First-principles data

| Formula | Space group | Method | Remark | Formation energy ΔE<sub>cp</sub> relative to the most competing phases [meV/atom] |
|---|---|---|---|---|
| Ti<sub>3</sub>SiO<sub>6</sub> | #29 | r2SCAN+U | - | 24 |
| Rb31BaAcTi7O32 | P1 | r2SCANh | - | 18 |
| HfGeSi | #63 | DFT-r2SCAN | with spin-orbit coupling | 52 |
| BeScAlTiO6 | Pna21 | DFT-r2SCAN | - | 6 |